DFT results

According to r2SCAN+rVV10, La2Y2CBi2 [I4/mmm] has a mean Bader basin volume (La) of 27.0 Å³, a mean Bader basin volume (Y) of 16.2 Å³, a mean Bader basin volume (C) of 18.5 Å³ and a mean Bader basin volume (Bi) of 46.9 Å³.
According to r²SCAN, Y3PtN [Cmcm] has a mean Bader basin volume (Y) of 16.7 Å³, a mean Bader basin volume (Pt) of 36.4 Å³ and a mean Bader basin volume (N) of 16.9 Å³.
At the r²SCAN level, barium titanate [P-3m1] shows a mean Bader basin volume (Ba) of 21.4 Å³, a mean Bader basin volume (Ti) of 6.9 Å³ and a mean Bader basin volume (O) of 12.8 Å³.
According to r²SCAN, Ba4GeBi [C2/c] has a mean Bader basin volume (Ba) of 40.4 Å³, a mean Bader basin volume (Ge) of 45.1 Å³ and a mean Bader basin volume (Bi) of 66.5 Å³.
At the r²SCAN level, MgPd8Te2 [P-1] shows a mean Bader basin volume (Mg) of 6.0 Å³, a mean Bader basin volume (Pd) of 17.9 Å³ and a mean Bader basin volume (Te) of 18.6 Å³.
At the r2SCAN+rVV10 level, Ta4Pd3Se16 [C2/m] shows a mean Bader basin volume (Pd) of 15.5 Å³, a mean Bader basin volume (Ta) of 12.8 Å³ and a mean Bader basin volume (Se) of 25.7 Å³.
According to r2SCAN+U, K3Zn2NiF9 [P-3m1] has a mean Bader basin volume (K) of 17.4 Å³, a mean Bader basin volume (Zn) of 8.3 Å³, a mean Bader basin volume (Ni) of 8.6 Å³ and a mean Bader basin volume (F) of 13.3 Å³.
At the r²SCAN level, ZnSiP [C2/m] shows a mean Bader basin volume (Zn) of 13.9 Å³, a mean Bader basin volume (Si) of 18.1 Å³ and a mean Bader basin volume (P) of 24.8 Å³.
According to r²SCAN, MnCoAlSi [Pmmm] has a mean Bader basin volume (Mn) of 13.5 Å³, a mean Bader basin volume (Co) of 14.1 Å³, a mean Bader basin volume (Al) of 4.5 Å³ and a mean Bader basin volume (Si) of 12.3 Å³.
According to r2SCAN+rVV10, KNiUTe3 [Cmcm] has a mean Bader basin volume (K) of 21.8 Å³, a mean Bader basin volume (Ni) of 16.0 Å³, a mean Bader basin volume (U) of 22.0 Å³ and a mean Bader basin volume (Te) of 41.8 Å³.
According to r²SCAN, ZnGa8Al2 [P4/mmm] has a mean Bader basin volume (Zn) of 15.1 Å³, a mean Bader basin volume (Ga) of 18.9 Å³ and a mean Bader basin volume (Al) of 14.1 Å³.
At the r2SCAN+rVV10 level, AlAsS4 [P-42c] shows a mean Bader basin volume (Al) of 5.2 Å³, a mean Bader basin volume (As) of 14.3 Å³ and a mean Bader basin volume (S) of 32.8 Å³.